First-principles data

ScRh2Si2 in #139 was studied in r2SCAN meta-GGA, where its magnetic moment equals 0.00 μB/atom.

Rb2Sr(SeO3)2 in #166 was studied in HSE06 hybrid DFT, where its theoretical energy band gap equals 5.72 eV.

Within r2SCAN meta-GGA, Cu2GeTeS2 in #9 is found to have a density of 5.18 g/cm³, a formation energy with respect to competing phases of 64 meV atom⁻¹ and a cohesive energy Ec of 3.57 eV per atom.

Within GW (G₀W₀@r2SCAN), Cd5ZnS6 in R3 is found to have a theoretical largest energy gap near the Fermi level of 2.374 eV and a theoretical E_gap (HOMO-LUMO) of 2.374 eV.

BaAg2SnS4 in #23 was studied in r2SCAN+rVV10, where its K0 equals 43 GPa.

FrTlMnCl4 in #11 was studied in r2SCAN+U+rVV10, where its Tl 6s electron count per atom (filled states) equals 1.9, its Tl 6s-band center vs. VBM (occupied states) equals -3.20 eV, its Tl 6p electron count per atom (filled states) equals 0.8, its Mn 3d electron count per atom (filled states) equals 5.2, its Mn 3d-band center vs. VBM (occupied states) equals -2.46 eV and its Cl 3p electron count per atom (filled states) equals 5.6.

Within r2SCAN meta-GGA, the Sr–vacancy complex (Sr_La–V_La) in rhombohedral perovskite lanthanum aluminate is found to have a pairing energy for (Sr_La-V_La)^-4 from Sr_La^-1 + V_La^-3 (positive means attraction) of -0.37 eV.

ScRhSn2 in Cmcm was studied in r2SCAN meta-GGA, where its color coordinate L* equals 74, its CIELAB a* equals 3, its CIELAB b* equals 0.00 and its colour coordinate C* (CIELAB) equals 3.